Simulation summary

Within r2SCAN+rVV10, C₁₂H₂₄MgO₂ [P1̄, No. 2] is found to have a Pugh's ductility index (B/G) of 2.22, a speed of sound (longitudinal) of 4.10 km/s, a S-wave velocity V_S of 2.17 km/s, a mean sound velocity v_m of 2.43 km/s, a Debye characteristic temperature of 366 K and a minimum lattice thermal conductivity κ_min of 1.2 W/(m K).
6H-ZnS (+2% biaxial strain in the (10-10) plane, other dimensions held) was studied in r2SCAN meta-GGA, where its calculated minimum vertical band gap equals 2.489 eV. In the lab, unstrained ZnS (6H, P63mc) shows a band gap of 3.84 eV.
The (113) surface of Ca3LaCo4N4 [P-42m] was studied in r2SCAN meta-GGA, where its surface formation energy equals 1.42 J/m².
Within r2SCAN meta-GGA, NaZn13-type BaCu₁₃ is found to have a single-crystal elastic constant C11 of 168 GPa, a single-crystal elastic constant C12 of 82.6 GPa and a single-crystal elastic constant C44 of 40.7 GPa.
Interstitial chlorine (Clᵢ) in zinc-blende InAs was studied in HSE06 hybrid DFT, where its (+/0) charge transition level above the VBM equals 0.43 eV and its (+/0) charge transition level below the CBM equals 0.00 eV.
Within r2SCAN meta-GGA, Pd₈Ga₂Te [Immm, No. 71] is found to have a ⟨q_Bader⟩(Pd) of -0.21 e, a ⟨q_Bader⟩(Ga) of 0.66 e and a ⟨q_Bader⟩(Te) of 0.34 e.
Ca on Hf's site next to Sr on Hf's site in monoclinic HfO2 [P21/c] was studied in HSE06 hybrid DFT (remark: the host may rearrange around Ca_Hf–Sr_Hf(0); shallow levels aren't counted), where its highest stable q equals 0 e.
Within r2SCAN meta-GGA, Ba₂LaPd [P4/nmm, No. 129] is found to have an average Bader volume of Ba of 60.6 Å3, an average Bader volume of La of 28.7 Å3 and an average Bader volume of Pd of 35.8 Å3.
K0.5Ag0.5Ta0.75Nb0.25O3/LaScO3 on GdScO3(001) was studied in a dielectric-dependent hybrid + SOC (remark: this method failed a lab check: barrier for electrons), where its conduction band offset (LaScO₃ relative to K₀.₅Ag₀.₅Ta₀.₇₅Nb₀.₂₅O₃) equals 2.725 eV.
Within r2SCAN meta-GGA, a (100)-oriented surface of SrMgF₄ [Cmcm, No. 63] (SrMgF₄-terminated, with SrMgF₄ beneath, from the bulk band edges) is found to have a surface IP of 7.55 eV.
Within r2SCAN + SOC, Cu₃Ni₃S₈ [R3̄m, No. 166] is found to have a total spin magnetisation (μ₀M_spin) of 0.08 T.
Within r2SCAN meta-GGA, LaCoIn [Pnma, No. 62] is found to have a mean-field ordering temperature of 305 K, a spin-wave bandwidth of 219 meV and a maximum magnon propagation speed of 50 km/s.